Computed values

With r²SCAN+rVV10, we obtain for Rb2Si2S5 in C2/c a F_vib including zero-point energy at 50 K of 43 meV/atom, a F_vib including zero-point energy at 100 K of 39 meV/atom, a F_vib including zero-point energy at 200 K of 20 meV/atom, a F_vib including zero-point energy at 298 K of -9 meV/atom, a F_vib including zero-point energy at 600 K of -136 meV/atom and a F_vib including zero-point energy at 1000 K of -363 meV/atom.

With DFT (r2SCAN), we obtain for Sc4RuPd3 in P4/mmm a ⟨q_Bader⟩(Sc) of 1.56 e, a ⟨q_Bader⟩(Ru) of -1.72 e and a ⟨q_Bader⟩(Pd) of -1.51 e.

With DFT (r2SCAN), we obtain for ordered Hf0.25Zr0.75Si in Pm a shear elastic modulus of 100 GPa, an elastic modulus (E) of 246 GPa, a Poisson's ratio of 0.23, a mass per unit volume of 6.71 g/cm³, an incompressibility K of 151 GPa and a universal anisotropy of 0.34.

With DFT (r2SCAN), we obtain for TiTa2B2 in P4/mbm a bulk modulus B of 247 GPa.

With GW (G0W0@r²SCAN), we obtain for AgGaO2 in Pna21 a QP weight at the VBM of 0.73 and a quasiparticle weight at the conduction band minimum of 0.80.

Calculations on ordered Ga0.5Al0.5N in Pmmn with DFT (r2SCAN) yield an a-axis lattice constant of 2.922 Å, a length of lattice vector b of 4.128 Å, a c-axis length of 5.855 Å, a mass per unit volume of 5.865 g/cm³, an avg. NN distance rNN of 2.037 Å and a minimum first-shell coordination distance d_min of N of 2.019 Å.

Calculations on Sc2Fe2In in C2/m with DFT (r2SCAN) yield a free-carrier plasma frequency of 2.21 eV, a root-mean-square Fermi velocity of 2.07 ×10⁵ m/s, a product of resistivity and mean free path of 23.8 ×10⁻¹⁶ Ω m², a lowest free-carrier plasma energy of 1.89 eV, a maximum plasma energy ħω_p of 2.66 eV and a ρλ along the most favorable axis of 17.1 ×10⁻¹⁶ Ω m².

Calculations on MgGaTe3 in P21/m with r²SCAN+rVV10 yield an ε2^inter(3 eV) of 4.6 and an ε2^inter(5 eV) of 12.

With HSE06 + spin-orbit coupling, we obtain for holes in Cs2Al2O(AsO4)2 in P-1 (remark: The holes are so heavy that they may hop rather than move in bands, which the calculation assumes) a maximum S²σ/τ at 300 K of 6.1 ×10¹⁰ W/(m K² s), a maximum S²σ/τ at 600 K of 7.0 ×10¹⁰ W/(m K² s) and a maximum S²σ/τ at 900 K of 7.1 ×10¹⁰ W/(m K² s).

Calculations on L12 TaRh3 in Pm-3m (+2.4% uniaxial strain parallel to [001]) with PET-OMAD-S (machine-learned potential) yield a strain energy of 7.243 meV/atom and a uniaxial tensile stress (negative in compression) of 6.878 GPa.

Calculations on an Ar interstitial defect (Ar_{i}) in B-Ta2O5 in C2/c with r²SCAN with HSE06 band edges (remark: further charges may be stable) yield a number of unpaired electrons per defect of charge +3 of 1 and a number of unpaired electrons per defect of charge 0 of 0.00.

Calculations on Y5Si2Te2 in Cmce with r²SCAN+rVV10 yield a worst-axis resistivity scaling figure of merit ρ0 × λ of 40.1 ×10⁻¹⁶ Ω m² and a spin polarisation of the current of 2 %.

With hybrid DFT (HSE06), we obtain for Na3Sr3GaP4 in P63mc a theoretical energy band gap of 1.41 eV.

With DFT (r2SCAN), we obtain for Fe4NiPd15 in P4/mmm a theoretical energy band gap of 0.00 eV.

With hybrid DFT (HSE06), we obtain for Ti3Ag in Pm-3n a N(E) within ~0.4 eV of EF of 0.726 states/eV per atom.

With r²SCAN + spin-orbit coupling, we obtain for AgBi2Se3Cl in P21/m (remark: The undoped crystal's own electrons and holes change the coefficient by 10 μV/K or more up to 10¹⁸ per cm³ at 600 K and up to 10¹⁹ at 900 K, and the second set's often at heavier doping and lower temperature too. Those values hang on the gap, and on giving electrons and holes the same relaxation time. r2SCAN usually makes a gap too narrow. HSE06 gives these bands a gap of 0.81 eV) a Seebeck coefficient α without doping (third most conductive axis, T = 300 K) of 256 μV/K, a Seebeck coefficient α without doping (third most conductive axis, T = 600 K) of 202 μV/K and a Seebeck coefficient α without doping (third most conductive axis, T = 900 K) of 206 μV/K.

With DFT (r2SCAN), we obtain for amorphous zirconium hafnium aluminum silicon oxynitride (Zr0.36Hf0.23Al0.22Si0.19O1.005N0.59) (remark: a learned potential made the glass) a static dielectric constant ε0 of 16.434.

Calculations on KOsOCl4 in C2/m (+1.6% uniaxial strain parallel to [010]) with r²SCAN+D3(BJ) (remark: doubtful: the k-mesh, or the interpolation on it, may be too coarse) yield a maximum local spin moment of 0.671 Bohr magnetons.

With r²SCAN+D3(BJ), we obtain for CdSnO3 in P21/m (uniaxial ε_[010] = -2.25%, ε⊥ = 0) a strain energy of 5.241 meV/atom and a uniaxial tensile stress (negative in compression) of -5.136 GPa.

Calculations on TaPt3Se8 in C2/m (+0.8% uniaxial strain parallel to [001]) with HSE03 yield a theoretical energy band gap of 0.00 eV.

Calculations on BaAlNbO5 in C2/c with r²SCAN shifted to the HSE06 gap yield a refractive index n (λ → ∞) of 1.98, a high-frequency dielectric constant ε∞ of 3.92, a n(589 nm) of 2.03, a long-wavelength birefringence of 0.048, a birefringence value (Δn) at λ = 589 nm of 0.053 and an Abbe coefficient of 27.

Calculations on Na3Co2AlO6 in C2/m with r²SCAN+U yield a volume of 9.3 Å³/atom.

Calculations on Cu3TeS4 in Pmn21 with DFT (r2SCAN) yield an ε1 at 633 nm of 3.9 and an absorptive part ε2 of the complex permittivity for 633 nm light of 16.

With HSE12, we obtain for MnCo4Ni4 in I4/mmm a theoretical energy band gap of 0.00 eV.